Calculated properties

## RbYCl4 (P-1)
r2SCAN0 results
volume of the unit cell: 396.2 Å³
number of atoms in the cell: 12

## CrVB4 (R-3m)
DFT (r2SCAN) results
volume of the unit cell (hexagonal axes, Z = 6): 279.7 Å³

## AgRhMo2 (Pmmm)
PET-OMat-S (machine-learned potential) results
volume of the unit cell (Z = 1): 62.29 Å³

## ZrCa2O4 (P4122)
hybrid DFT (HSE06) results
volume of the unit cell (28 atoms): 415.0 Å³
volume per atom: 14.82 Å³